HgCdO₂ (C2/m, monoclinic), Hg 4f7/2 core electrons by hybrid DFT (HSE06) → EB referred to the valence-band maximum (VBM) 98.37 eV
magnesium aluminate spinel (Fd-3m, cubic), O 1s core electrons by hybrid DFT (HSE06) → EB referred to the valence-band maximum (VBM) 526.84 eV
sulvanite-type copper vanadium selenide, Se 3d5/2 core electrons by hybrid DFT (HSE06) → EB referred to the valence-band maximum (VBM) 53.09 eV
Ca₃IrO₆ (R-3, rhombohedral), O 1s core electrons by hybrid DFT (HSE06) → EB referred to the valence-band maximum (VBM) 526.38 eV